DFT results

Calculations on Cs2LiNiF6 (C2/m) with r²SCAN+U yield a mean Cs Bader volume of 33.8 Å³, a mean Li Bader volume of 2.8 Å³, a mean Ni Bader volume of 7.0 Å³ and a mean F Bader volume of 14.8 Å³.

With rev-vdW-DF2, we obtain for PdGe2TeS4Se (P1, #1) (using the PdPt2TeS4Se cell parameters) an electronic DOS in a window of about ±0.2 eV centered on the Fermi energy of 0.208 states/eV per atom.